Simulation summary

| crystal | space group | system | theory | remark | result |
|---|---|---|---|---|---|
| RbSr(CO3)F | P-6m2 | electrons | r2SCAN + spin-orbit coupling | - | Seebeck coefficient at 900 K (doping 1e+18 per cm³) -565 μV/K; Seebeck coefficient at 900 K (doping 1e+19 per cm³) -368 μV/K; Seebeck coefficient at 900 K (doping 1e+20 per cm³) -181 μV/K |
| Pr4MgNi | F-43m, #216 | (100) surface plane, nonmagnetic calculation | r²SCAN | - | surface energy 0.94 J/m² |
| B3 magnesium telluride | - | - | r²SCAN | - | Frohlich mass (hole) 1.1 m_e; Frohlich mass (electron) 0.19 m_e |
| HfNiSi3 | Cmmm, #65 | - | r²SCAN | - | colour CIELAB (L*) 78; colour CIELAB (a*) 0.00; colour CIELAB (b*) 0.00; colour CIELAB (C*) 1 |
| CaY2S3 | P-3m1, #164 | - | r²SCAN | - | electrons per atom (filled shells, Y 4d) 2.2; electrons per atom (filled shells, S 3p) 4.9; band centre from the Fermi level (filled shells, S 3p) -5.27 eV |
| La5Sn3N | C2/m, #12 | - | HSE | - | calculated band gap 0.00 eV |
| Ca3Ga2N4 | C2/c, #15 | - | r²SCAN | - | highest mode slope 7.4 cm-1/GPa; highest mode Gruneisen parameter 1.27; least Gruneisen parameter of modes from 50 cm-1 0.68; bulk modulus 116 GPa |
| PrScSi | I4/mmm, #139 | - | r²SCAN | - | electrons outside the atoms per formula unit 0.07 |
| Pb2BrCl3 | P3m1, #156 | - | r2SCAN+rVV10 | - | electron density of states mass 0.80 m_e; effective density of conduction states at 300 K 1.8e+19 per cm³; distance to the next conduction band 0.07 eV; hole mass 2.6 m_e; hole density of states mass 6.0 m_e; effective density of valence states at 300 K 3.6e+20 per cm³ |
| NiV(PO4)2 | P21/m, #11 | - | r2SCAN+U shifted to the HSE06 gap | - | refractive index at long wavelengths 1.91; electronic permittivity 3.64; refractive index at 589 nm 1.97; birefringence at long wavelengths 0.253; birefringence at 589 nm 0.314; Abbe number 15 |
| Cu3ZnAl2 | Imma, #74 | -2.4% (001) biaxial strain | r²SCAN | - | lattice constant a 4.033 Å; lattice constant b 5.808 Å; lattice constant c 12.60 Å; density 6.979 g/cm³; mean distance to the nearest neighbour 2.481 Å; shortest distance from Zn to its first shell of neighbours 2.498 Å |
| Ba4PdBi8 | Pmm2 | - | r2SCAN+rVV10 | - | resistivity times mean free path along worst axis 129 ×10⁻¹⁶ Ω m² |
| Ca4AsSbO | I4mm, #107 | - | r2SCAN+D3(BJ) | - | hole mass (harmonic mean over directions) 0.336 m_e |
| LaAuZn3 | Cmcm, #63 | (110) surface plane, Zn termination above 2 Zn | r²SCAN | - | tensile surface stress averaged over directions 0.9 N/m |
| Ba2InO3F | P4/nmm, #129 | O_F, in the growth environment that most promotes this defect | r2SCAN with HSE06 band edges | further charges may be stable | formation energy with Fermi level at valence band top (charge -1) 1.12 eV |
| TiPt7 | Fm-3m, #225 | - | GGA-PBEsol | - | density of states within about 0.2 eV of the Fermi level 1.027 states/eV per atom |
| Sr2MnMoO6 | P21/c, #14 | (010) surface plane | r2SCAN+U | - | surface energy 0.94 J/m² |
| PaNiRh2 | P4/mmm | - | r²SCAN | - | calculated band gap with spin-orbit coupling 0.00 eV |
| Zr2TiAuC | P4/mmm, #123 | - | r²SCAN | - | reflectance (450 nm) 49 %; reflectance (550 nm) 48 %; reflectance (633 nm) 48 %; reflectance (650 nm) 49 % |
| CeZrPd2Sb2 | C2/m, #12 | ε_[11-20] = +3%, uniaxial | SevenNet-l3i5 (machine-learned potential) | - | highest zone-centre vibration of the computed cell 169.2 cm⁻¹; energy relative to the unstrained cell 5.619 meV/atom; uniaxial stress, positive in tension 2.716 GPa |
| Y2PdIn8 | P4/mmm, #123 | - | r²SCAN | - | electrons per atom (filled shells, In 5p) 2.0; band centre from the Fermi level (filled shells, In 5p) -3.30 eV |
| VMo2CoP4 | P-3m1, #164 | - | r²SCAN | With all its spins parallel, the crystal lies 25 meV per spin above this order in r2SCAN, which is far less than in the model. So its spins don't follow the model, and none of these values can be relied on | Curie Weiss temperature -391 K |
| Al0.375Ga0.625N/Al0.25Ga0.75N heterostructure, (0001) orientation, at the in-plane lattice constant of Al0.875Ga0.125N | - | - | HSE06 + spin-orbit coupling | this method failed a lab check: barrier for holes | hole barrier from the first layer into the second -0.115 eV |
| Tm2Ni2Sn | P4/mbm | - | r2SCAN with the coupling to phonons | - | Sommerfeld coefficient γ in r2SCAN 9.00 mJ/(mol K²) |